tetragonal Cu$_{2}$ZnHfS$_{4}$ (copper zinc hafnium sulfide) in I$\bar{4}$2m, #121
functional: r2SCAN
phonon entropy at 50 K: 39.2 J/(mol K)
phonon entropy at 100 K: 99.2 J/(mol K)
phonon entropy at 200 K: 196.0 J/(mol K)
phonon entropy at 298 K: 264.8 J/(mol K)
phonon entropy at 600 K: 397.6 J/(mol K)
phonon entropy at 1000 K: 498.4 J/(mol K)

In3GaSb4 in I-42m
functional: r2SCAN+rVV10
phonon entropy at 50 K: 62.4 J/(mol K)
phonon entropy at 100 K: 144.8 J/(mol K)
phonon entropy at 200 K: 262.4 J/(mol K)
phonon entropy at 298 K: 337.6 J/(mol K)
phonon entropy at 600 K: 474.4 J/(mol K)
phonon entropy at 1000 K: 576.0 J/(mol K)

monoclinic K$_{3}$GdAs$_{2}$S$_{8}$ in C2/c, #15
functional: r2SCAN+rVV10
phonon entropy at 50 K: 76 J/(mol K)
phonon entropy at 100 K: 188 J/(mol K)
phonon entropy at 200 K: 364 J/(mol K)
phonon entropy at 298 K: 486 J/(mol K)
phonon entropy at 600 K: 718 J/(mol K)
phonon entropy at 1000 K: 895 J/(mol K)

hexagonal Mn$_{3}$Ni intermetallic in P6$_{3}$/mmc, #194
functional: r2SCAN
phonon entropy at 50 K: 6.8 J/(mol K)
phonon entropy at 100 K: 32.8 J/(mol K)
phonon entropy at 200 K: 83.6 J/(mol K)
phonon entropy at 298 K: 119.2 J/(mol K)
phonon entropy at 600 K: 186.4 J/(mol K)
phonon entropy at 1000 K: 236.8 J/(mol K)

WRu3 in P-6m2
functional: r2SCAN
phonon entropy at 50 K: 8.8 J/(mol K)
phonon entropy at 100 K: 38.4 J/(mol K)
phonon entropy at 200 K: 92.0 J/(mol K)
phonon entropy at 298 K: 128.4 J/(mol K)
phonon entropy at 600 K: 196.0 J/(mol K)
phonon entropy at 1000 K: 246.4 J/(mol K)

Sc3NiC4 in Immm
functional: r2SCAN
phonon entropy at 50 K: 2.4 J/(mol K)
phonon entropy at 100 K: 18.4 J/(mol K)
phonon entropy at 200 K: 72.0 J/(mol K)
phonon entropy at 298 K: 124.0 J/(mol K)
phonon entropy at 600 K: 240.0 J/(mol K)
phonon entropy at 1000 K: 335.2 J/(mol K)

rhombohedral MgSbF$_{6}$ in R$\bar{3}$, #148
functional: r2SCAN
phonon entropy at 50 K: 20.0 J/(mol K)
phonon entropy at 100 K: 64.8 J/(mol K)
phonon entropy at 200 K: 148.8 J/(mol K)
phonon entropy at 298 K: 213.6 J/(mol K)
phonon entropy at 600 K: 342.4 J/(mol K)
phonon entropy at 1000 K: 441.6 J/(mol K)

rhombohedral Sr$_{3}$Au$_{2}$ intermetallic in R$\bar{3}$, #148
functional: r2SCAN
phonon entropy at 50 K: 63.0 J/(mol K)
phonon entropy at 100 K: 132.0 J/(mol K)
phonon entropy at 200 K: 213.5 J/(mol K)
phonon entropy at 298 K: 262.5 J/(mol K)
phonon entropy at 600 K: 349.0 J/(mol K)
phonon entropy at 1000 K: 412.5 J/(mol K)

triclinic Cu$_{2}$PO$_{4}$ in P$\bar{1}$, #2
functional: r2SCAN
phonon entropy at 50 K: 15.4 J/(mol K)
phonon entropy at 100 K: 44.8 J/(mol K)
phonon entropy at 200 K: 99.4 J/(mol K)
phonon entropy at 298 K: 144.2 J/(mol K)
phonon entropy at 600 K: 242.2 J/(mol K)
phonon entropy at 1000 K: 324.1 J/(mol K)

12R-Cs$_{2}$NaCrF$_{6}$
functional: r2SCAN+U
phonon entropy at 50 K: 39 J/(mol K)
phonon entropy at 100 K: 106 J/(mol K)
phonon entropy at 200 K: 219 J/(mol K)
phonon entropy at 298 K: 301 J/(mol K)
phonon entropy at 600 K: 464 J/(mol K)
phonon entropy at 1000 K: 588 J/(mol K)

Ca2MgMoO6 in P21/c
functional: r2SCAN
phonon entropy at 50 K: 7 J/(mol K)
phonon entropy at 100 K: 37 J/(mol K)
phonon entropy at 200 K: 115 J/(mol K)
phonon entropy at 298 K: 183 J/(mol K)
phonon entropy at 600 K: 333 J/(mol K)
phonon entropy at 1000 K: 455 J/(mol K)

farringtonite (Mg$_{3}$(PO$_{4}$)$_{2}$)
functional: r2SCAN
phonon entropy at 50 K: 6 J/(mol K)
phonon entropy at 100 K: 36 J/(mol K)
phonon entropy at 200 K: 114 J/(mol K)
phonon entropy at 298 K: 187 J/(mol K)
phonon entropy at 600 K: 360 J/(mol K)
phonon entropy at 1000 K: 510 J/(mol K)
experiment: standard entropy 45.2 cal/(mol K) (298 K)

triclinic TeSe$_{3}$O in P1, #1
functional: r2SCAN+rVV10
phonon entropy at 50 K: 34.5 J/(mol K)
phonon entropy at 100 K: 78.5 J/(mol K)
phonon entropy at 200 K: 143.5 J/(mol K)
phonon entropy at 298 K: 187.0 J/(mol K)
phonon entropy at 600 K: 270.0 J/(mol K)
phonon entropy at 1000 K: 332.5 J/(mol K)

orthorhombic SrCaCrF$_{7}$ (strontium calcium chromium fluoride) in Pnma, #62
functional: r2SCAN+U
phonon entropy at 50 K: 20 J/(mol K)
phonon entropy at 100 K: 69 J/(mol K)
phonon entropy at 200 K: 169 J/(mol K)
phonon entropy at 298 K: 247 J/(mol K)
phonon entropy at 600 K: 406 J/(mol K)
phonon entropy at 1000 K: 530 J/(mol K)

tetragonal GeSi$_{3}$ in P$\bar{4}$m2, #115
functional: r2SCAN
phonon entropy at 50 K: 5.2 J/(mol K)
phonon entropy at 100 K: 21.2 J/(mol K)
phonon entropy at 200 K: 56.4 J/(mol K)
phonon entropy at 298 K: 86.4 J/(mol K)
phonon entropy at 600 K: 149.2 J/(mol K)
phonon entropy at 1000 K: 198.4 J/(mol K)

orthorhombic Tb$_{2}$FeC$_{4}$ (terbium iron carbide) in Ibam, #72
functional: r2SCAN
phonon entropy at 50 K: 11.2 J/(mol K)
phonon entropy at 100 K: 38.5 J/(mol K)
phonon entropy at 200 K: 92.4 J/(mol K)
phonon entropy at 298 K: 137.2 J/(mol K)
phonon entropy at 600 K: 236.6 J/(mol K)
phonon entropy at 1000 K: 319.2 J/(mol K)

rhombohedral Ni$_{2}$ZrSnO$_{6}$ (nickel zirconium tin oxide) in R3, #146
functional: r2SCAN+U
phonon entropy at 50 K: 7 J/(mol K)
phonon entropy at 100 K: 37 J/(mol K)
phonon entropy at 200 K: 113 J/(mol K)
phonon entropy at 298 K: 182 J/(mol K)
phonon entropy at 600 K: 333 J/(mol K)
phonon entropy at 1000 K: 455 J/(mol K)

monoclinic GeTeSe in P2$_{1}$/m, #11
functional: r2SCAN+rVV10
phonon entropy at 50 K: 22.2 J/(mol K)
phonon entropy at 100 K: 54.6 J/(mol K)
phonon entropy at 200 K: 99.6 J/(mol K)
phonon entropy at 298 K: 128.1 J/(mol K)
phonon entropy at 600 K: 179.4 J/(mol K)
phonon entropy at 1000 K: 217.5 J/(mol K)

TmAgSe2 in P212121
functional: r2SCAN
phonon entropy at 50 K: 33.2 J/(mol K)
phonon entropy at 100 K: 78.4 J/(mol K)
phonon entropy at 200 K: 138.8 J/(mol K)
phonon entropy at 298 K: 177.2 J/(mol K)
phonon entropy at 600 K: 245.6 J/(mol K)
phonon entropy at 1000 K: 296.4 J/(mol K)

monoclinic BaHf$_{2}$O$_{5}$ (barium hafnium oxide) in C2/m, #12
functional: r2SCAN
phonon entropy at 50 K: 20.8 J/(mol K)
phonon entropy at 100 K: 60.8 J/(mol K)
phonon entropy at 200 K: 135.2 J/(mol K)
phonon entropy at 298 K: 193.6 J/(mol K)
phonon entropy at 600 K: 316.8 J/(mol K)
phonon entropy at 1000 K: 414.4 J/(mol K)

monoclinic CaAlH$_{5}$ (calcium aluminum hydride) in P2$_{1}$/c, #14
functional: r2SCAN
phonon entropy at 50 K: 3.5 J/(mol K)
phonon entropy at 100 K: 16.1 J/(mol K)
phonon entropy at 200 K: 43.4 J/(mol K)
phonon entropy at 298 K: 68.6 J/(mol K)
phonon entropy at 600 K: 137.9 J/(mol K)
phonon entropy at 1000 K: 208.6 J/(mol K)

monoclinic Mn$_{2}$Pd$_{3}$O$_{8}$ (manganese palladium oxide) in C2/m, #12
functional: r2SCAN+U
phonon entropy at 50 K: 13 J/(mol K)
phonon entropy at 100 K: 52 J/(mol K)
phonon entropy at 200 K: 146 J/(mol K)
phonon entropy at 298 K: 231 J/(mol K)
phonon entropy at 600 K: 425 J/(mol K)
phonon entropy at 1000 K: 582 J/(mol K)

Fe2CuGe2 in Pmma
functional: r2SCAN
phonon entropy at 50 K: 12.0 J/(mol K)
phonon entropy at 100 K: 47.5 J/(mol K)
phonon entropy at 200 K: 111.5 J/(mol K)
phonon entropy at 298 K: 156.0 J/(mol K)
phonon entropy at 600 K: 240.0 J/(mol K)
phonon entropy at 1000 K: 303.0 J/(mol K)

monoclinic SnN$_{2}$S$_{2}$ in C2/m, #12
functional: r2SCAN+rVV10
phonon entropy at 50 K: 30.5 J/(mol K)
phonon entropy at 100 K: 71.5 J/(mol K)
phonon entropy at 200 K: 133.0 J/(mol K)
phonon entropy at 298 K: 175.0 J/(mol K)
phonon entropy at 600 K: 254.0 J/(mol K)
phonon entropy at 1000 K: 313.5 J/(mol K)

tetragonal Ag$_{2}$MgTiS$_{4}$ (silver magnesium titanium sulfide) in I$\bar{4}$, #82
functional: r2SCAN
phonon entropy at 50 K: 51.2 J/(mol K)
phonon entropy at 100 K: 112.0 J/(mol K)
phonon entropy at 200 K: 208.0 J/(mol K)
phonon entropy at 298 K: 276.8 J/(mol K)
phonon entropy at 600 K: 408.8 J/(mol K)
phonon entropy at 1000 K: 508.8 J/(mol K)

rhombohedral CuNi$_{2}$IrO$_{6}$ (copper nickel iridium oxide) in R3, #146
functional: r2SCAN+U
phonon entropy at 50 K: 8 J/(mol K)
phonon entropy at 100 K: 37 J/(mol K)
phonon entropy at 200 K: 112 J/(mol K)
phonon entropy at 298 K: 181 J/(mol K)
phonon entropy at 600 K: 332 J/(mol K)
phonon entropy at 1000 K: 454 J/(mol K)

rhombohedral ZnAlSbTe in R3m, #160
functional: r2SCAN+rVV10
phonon entropy at 50 K: 22.4 J/(mol K)
phonon entropy at 100 K: 57.2 J/(mol K)
phonon entropy at 200 K: 110.4 J/(mol K)
phonon entropy at 298 K: 146.4 J/(mol K)
phonon entropy at 600 K: 213.6 J/(mol K)
phonon entropy at 1000 K: 264.0 J/(mol K)

SrH4P2O6 in P-1
functional: r2SCAN+rVV10
phonon entropy at 50 K: 18 J/(mol K)
phonon entropy at 100 K: 60 J/(mol K)
phonon entropy at 200 K: 138 J/(mol K)
phonon entropy at 298 K: 199 J/(mol K)
phonon entropy at 600 K: 344 J/(mol K)
phonon entropy at 1000 K: 477 J/(mol K)

trigonal CaMg$_{2}$Bi$_{2}$ intermetallic in P$\bar{3}$m1, #164
functional: r2SCAN+rVV10
phonon entropy at 50 K: 32.0 J/(mol K)
phonon entropy at 100 K: 79.5 J/(mol K)
phonon entropy at 200 K: 150.5 J/(mol K)
phonon entropy at 298 K: 197.0 J/(mol K)
phonon entropy at 600 K: 282.0 J/(mol K)
phonon entropy at 1000 K: 345.0 J/(mol K)

Y2GeO4(CO3) in P-1
functional: r2SCAN
phonon entropy at 50 K: 10 J/(mol K)
phonon entropy at 100 K: 45 J/(mol K)
phonon entropy at 200 K: 125 J/(mol K)
phonon entropy at 298 K: 194 J/(mol K)
phonon entropy at 600 K: 344 J/(mol K)
phonon entropy at 1000 K: 473 J/(mol K)

monoclinic Na$_{5}$Hf$_{2}$F$_{13}$ (sodium hafnium fluoride) in C2/m, #12
functional: r2SCAN
phonon entropy at 50 K: 44 J/(mol K)
phonon entropy at 100 K: 148 J/(mol K)
phonon entropy at 200 K: 356 J/(mol K)
phonon entropy at 298 K: 516 J/(mol K)
phonon entropy at 600 K: 838 J/(mol K)
phonon entropy at 1000 K: 1086 J/(mol K)

triclinic CoNi$_{7}$Si$_{8}$ (cobalt nickel silicide) in P$\bar{1}$, #2
functional: r2SCAN
phonon entropy at 50 K: 13 J/(mol K)
phonon entropy at 100 K: 74 J/(mol K)
phonon entropy at 200 K: 229 J/(mol K)
phonon entropy at 298 K: 357 J/(mol K)
phonon entropy at 600 K: 614 J/(mol K)
phonon entropy at 1000 K: 813 J/(mol K)